## monoclinic Pd7Se2(001)/fluorite-type HgF2(100) stack
r2SCAN+rVV10 results
remark: this method failed a lab check: work of separation
interface separation energy: 1.57 J m-2

## orthorhombic Ba2ZnAs2(110)/ε-GaSe(0001) stack
r2SCAN+rVV10 results
interface separation energy: 0.31 J m-2
minimum distance across the interface d_min: 3.35 Å
potential step due to the interface dipole: -1.40 eV

## Pnma LaAsTe(001) on F-43m SiC(110), fit 2
r2SCAN+rVV10 results
interface separation energy: 1.27 J m-2
minimum distance across the interface d_min: 2.54 Å
potential step due to the interface dipole: -0.933 eV

## C15 PrMg2(110)/orthorhombic K2Se3(100) stack
r2SCAN+rVV10 results
remark: this method failed a lab check: work of separation
interface separation energy: 2.50 J m-2